Computed values

With r2SCAN meta-GGA, we obtain for TlBO2 in P-1, No. 2 a unit cell volume of 406.3 Å³ and a number of formula units Z of 6.
With r2SCAN meta-GGA, we obtain for perovskite LuLaO3 a unit cell volume of 294.2 Å³ and a number of atoms in the cell of 20.
With r2SCAN meta-GGA, we obtain for MgLi2SiO4 in I-4, No. 82 a unit cell volume (16 atoms) of 164.0 Å³ and a volume per atom of 10.25 Å³.
Calculations on ThNH in Pnma, No. 62 with r²SCANh yield a unit cell volume of 172.2 Å³, a number of atoms in the cell of 12 and a volume per atom of 14.35 Å³.
With MACE-MPA-0 (machine-learned potential), we obtain for vysotskite (PdS) in P4_2/m, No. 84 a unit cell volume (16 atoms) of 288.0 Å³ and a volume per atom of 18.00 Å³.
With GGA-PBEsol, we obtain for Co2PtNi in Cmmm a unit cell volume (Z = 2) of 94.20 Å³ and a volume per atom of 11.77 Å³.
Calculations on rutile VO2 in P4_2/mnm, No. 136 with MACE-MPA-0 (machine-learned potential) (remark: doubtful: it relaxed to a cell whose proportions differ from the given one's by over 8%) yield a unit cell volume (6 atoms) of 62.05 Å³.
With r2SCAN meta-GGA, we obtain for CdHgSSe in R3m a unit cell volume (hexagonal axes, 24 atoms) of 660.3 Å³ and a volume per atom of 27.51 Å³.